Computed values

PBEsol gives Sc$_2$YInN$_4$ (space group #25) a cell volume (Z = 1) of 98.74 Å³.

PET-OMat-S (machine-learned potential) predicts that Cr$_2$VO$_4$ (space group #227) has a cell volume (56 atoms) of 639.6 Å³.

PBEsol predicts that PoGa$_2$Te$_4$ (space group #87) has a cell volume (Z = 2) of 431.5 Å³.

N12 gives In$_2$BNAs$_2$ (space group #156) a cell volume (Z = 1) of 111.8 Å³ and a volume per atom of 18.64 Å³.